Calculated properties

| Formula | Space group | Method | Remark | net magnetisation [μB per formula unit] |
|---|---|---|---|---|
| CALYO | I4mm, no. 107 | GGA-PBE | - | 0.00 |
| InV3O9 | C2/c, no. 15 | r²SCAN | - | 0.00 |
| Fe5W3 | R32, no. 155 | r²SCAN | another spin order may be lower | 9.88 |
| CoCrHTeO6 | Pc, no. 7 | r2SCAN+U | - | 0.00 |
| K2LiRhH6 | P-3m1 | r2SCAN+rVV10 | - | 0.00 |
| Bi4Ge5O14(BO3)F | P1, no. 1 | r2SCANh | - | 0.00 |
| K2VSi3O9 | R3, no. 146 | PBE+U | another spin order may be lower | 1.01 |
| ZrCoP2 | P4/nmm, no. 129 | r²SCAN | the magnetic order is undecided | 0.91 |
| RhCoRu2Ni2 | Cm, no. 8 | r²SCAN | another spin order may be lower | 4.71 |
| WSb2O6 | Pc, no. 7 | r²SCAN | - | 0.00 |
| CaFeOSe | P21 | HSE06 | - | 0.00 |
| Ti2Fe12P7 | P-6, no. 174 | GGA-PBE | other calculations of this phase find no net moment | 1.11 |
| KNaLuF5 | P-1 | r2SCAN+rVV10 | - | 0.00 |
| Li2PbPuBr8 | P-1, no. 2 | r2SCAN+U | - | 4.00 |
| lead hexafluorozirconate | P-6, no. 174 | HSE06 | - | 0.00 |
| V2Se3 | C2/m, no. 12 | r2SCAN+rVV10 | the magnetic order is undecided | 0.00 |